Hg2Zn3S2Se3 (Imm2) by Stillinger-Weber (force field) -> unit cell volume 471.1 Å³, number of atoms in the cell 20
zinc-blende GaP (F-43m) by PET-OMat-S (machine-learned potential) -> unit cell volume (8 atoms) 167.0 Å³
Sr2MnGa2O6 (Cmce) by PBE+U -> unit cell volume 711.0 Å³, number of atoms in the cell 44
Tl2Hg3Te4 (C2/c) by r2SCAN+rVV10 -> unit cell volume (36 atoms) 1159 Å³, volume per atom 32.19 Å³
BaAl2O(BO3)2 (R32) by r2SCAN -> unit cell volume (hexagonal axes) 535.7 Å³, number of atoms in the cell 36
Na3As (P63cm) by r2SCAN -> unit cell volume (Z = 6) 592.6 Å³
RbZnP (P6_3/mmc) by HSE06 -> unit cell volume (Z = 2) 159.5 Å³
Zr5GaSi3 (P6_3/mcm) by r2SCAN -> unit cell volume 333.2 Å³, number of atoms in the cell 18, volume per atom 18.51 Å³